Simulation summary

- wurtz-stannite Cu2MgSiS4: r²SCAN with spin–orbit coupling valence spin splitting 2 meV, valence spin splitting coefficient α 0.12 eV Å, conduction spin splitting 0.00 meV
- C14H8AuFeN7 [C2/m]: r²SCAN with spin–orbit coupling valence spin splitting 0.00 meV, valence spin splitting coefficient α 0.00 eV Å, conduction spin splitting 0.00 meV, conduction spin splitting coefficient α 0.00 eV Å
- rhombohedral Y2MgGeO6 [R-3]: r²SCAN with spin–orbit coupling valence spin splitting 0.00 meV, valence spin splitting coefficient α 0.00 eV Å, conduction spin splitting 0.00 meV, conduction spin splitting coefficient α 0.00 eV Å
- monoclinic LiBeBr3 [P2_1/m]: r²SCAN with spin–orbit coupling valence spin splitting 0.00 meV, valence spin splitting coefficient α 0.00 eV Å, conduction spin splitting 0.00 meV, conduction spin splitting coefficient α 0.00 eV Å
- triclinic CdC12N2H10Br2 [P-1]: r²SCAN with spin–orbit coupling valence spin splitting 0.00 meV, valence spin splitting coefficient α 0.00 eV Å, conduction spin splitting 0.00 meV, conduction spin splitting coefficient α 0.00 eV Å
- orthorhombic Sr(ClO4)2·9H2O [Cmcm]: r²SCAN with spin–orbit coupling valence spin splitting 0.00 meV, valence spin splitting coefficient α 0.00 eV Å, conduction spin splitting 0.00 meV, conduction spin splitting coefficient α 0.00 eV Å
- orthorhombic Ba4BiAsO [Cmcm]: r²SCAN with spin–orbit coupling valence spin splitting 0.00 meV, valence spin splitting coefficient α 0.00 eV Å, conduction spin splitting 0.00 meV, conduction spin splitting coefficient α 0.00 eV Å
- Ge3Te2Se [P3m1]: r²SCAN with spin–orbit coupling valence spin splitting 210 meV, conduction spin splitting 40 meV, conduction spin splitting coefficient α 0.97 eV Å